Simulation summary

* OsLa₃ (Pnma, no. 62): r²SCAN magnetic moment 0.00 μB/formula unit
* Cs₂CoC₂O₆ (C2/m, no. 12): r2SCAN+U+rVV10 magnetic moment 0.00 μB/formula unit
* Zr3N3Br2Cl (C2/m): r2SCAN+rVV10 magnetic moment 0.00 μB/formula unit
* calcium-ferrite-type Cr₂CaO₄: r²SCAN magnetic moment 0.00 μB/formula unit